Simulation summary

1. Sr3CaO8 (space group P2): SevenNet-0 (machine-learned potential) volume 14.8 Å^3/atom
2. Bi2O7Si2 (space group C2/m), +1% biaxial strain in the (001) plane: r²SCAN reciprocal of the direction-averaged inverse hole effective mass 0.922 m0, total energy per atom referenced to zero strain 1.197 meV/atom, average in-plane stress (tensile positive) 1.557 GPa
3. Pt3InB (space group R-3m): r²SCAN (remark: metallic, and in good metals electrons carry most of the heat) K/μ 3.23, compressional wave velocity 3.68 km/s, transverse sound velocity 1.72 km/s, mean sound speed 1.94 km/s, Debye temperature TD 229 K, lower limit of lattice thermal conductivity 0.62 W/m·K
4. Be3P3Y (space group R-3): HSE06 computed E_gap 0.88 eV